Simulation summary

[DFT (r2SCAN)] Mg8Ga3Sn2 (Cmmm): distance to the convex hull = 68 meV/atom, E_coh = 2.35 eV/atom, electronic density of states at the Fermi level N(EF) = 0.26 per eV per atom, band value of the electronic specific heat coefficient = 7.8 mJ/(mol K²), density ρ = 3.57 g/cm3, formation energy with SOC = -0.143 eV/atom
[r2SCAN+rVV10] Ba3Sn4Bi4 (Immm): distance to the convex hull = 81 meV/atom, E_coh = 3.36 eV/atom, electronic density of states at the Fermi level N(EF) = 0.37 per eV per atom, band value of the electronic specific heat coefficient = 9.7 mJ/(mol K²), density ρ = 7.17 g/cm3, formation energy with SOC = -0.553 eV/atom
[DFT (r2SCAN)] W4SiB (P4/mcc): distance to the convex hull = 40 meV/atom, E_coh = 7.30 eV/atom, electronic density of states at the Fermi level N(EF) = 0.48 per eV per atom, band value of the electronic specific heat coefficient = 6.72 mJ/(mol K²), density ρ = 16.08 g/cm3, formation energy with SOC = -0.167 eV/atom
[DFT (r2SCAN)] Ca2AuIn8 (P4/mmm): distance to the convex hull = 35 meV/atom, E_coh = 2.81 eV/atom, electronic density of states at the Fermi level N(EF) = 0.41 per eV per atom, band value of the electronic specific heat coefficient = 10.6 mJ/(mol K²), density ρ = 7.17 g/cm3, formation energy with SOC = -0.380 eV/atom
[DFT (r2SCAN)] Rh5Zn3 (Cmmm): distance to the convex hull = 92 meV/atom, E_coh = 4.19 eV/atom, electronic density of states at the Fermi level N(EF) = 0.87 per eV per atom, band value of the electronic specific heat coefficient = 16.48 mJ/(mol K²), density ρ = 10.89 g/cm3
[DFT (r2SCAN)] Ba2NdCu3O6 (P4/mmm): distance to the convex hull = 0.0 meV/atom, electronic density of states at the Fermi level N(EF) = 0.12 per eV per atom, band value of the electronic specific heat coefficient = 3.2 mJ/(mol K²), density ρ = 6.49 g/cm3, non-4f contribution to the total magnetic moment = 0.00 μB per formula unit
[DFT (r2SCAN)] Ni3InSnS2 (R-3m): distance to the convex hull = 0.0 meV/atom, E_coh = 4.09 eV/atom, electronic density of states at the Fermi level N(EF) = 0.43 per eV per atom, band value of the electronic specific heat coefficient = 7.07 mJ/(mol K²), density ρ = 7.01 g/cm3, formation energy with SOC = -0.446 eV/atom
[DFT (r2SCAN)] Ca2AgAu3Ge4 (P-4m2): distance to the convex hull = 75 meV/atom, E_coh = 3.70 eV/atom, electronic density of states at the Fermi level N(EF) = 0.33 per eV per atom, band value of the electronic specific heat coefficient = 7.8 mJ/(mol K²), density ρ = 8.64 g/cm3, formation energy with SOC = -0.431 eV/atom
[DFT (r2SCAN)] CaMg3Pd2 (P6/mmm): distance to the convex hull = 62 meV/atom, E_coh = 3.07 eV/atom, electronic density of states at the Fermi level N(EF) = 0.35 per eV per atom, band value of the electronic specific heat coefficient = 4.92 mJ/(mol K²), density ρ = 4.33 g/cm3
[DFT (r2SCAN)] MgIrGa2 (Cmcm): distance to the convex hull = 63 meV/atom, E_coh = 4.11 eV/atom, electronic density of states at the Fermi level N(EF) = 0.29 per eV per atom, band value of the electronic specific heat coefficient = 2.76 mJ/(mol K²), density ρ = 8.84 g/cm3, formation energy with SOC = -0.476 eV/atom
[DFT (r2SCAN)] SrY5Ag6 (Cmmm): distance to the convex hull = 29 meV/atom, E_coh = 3.59 eV/atom, electronic density of states at the Fermi level N(EF) = 0.61 per eV per atom, band value of the electronic specific heat coefficient = 17.3 mJ/(mol K²), density ρ = 6.64 g/cm3
[DFT (r2SCAN)] MgFeGa4 (Pmma): distance to the convex hull = 56 meV/atom, E_coh = 3.03 eV/atom, electronic density of states at the Fermi level N(EF) = 0.24 per eV per atom, band value of the electronic specific heat coefficient = 3.36 mJ/(mol K²), density ρ = 6.21 g/cm3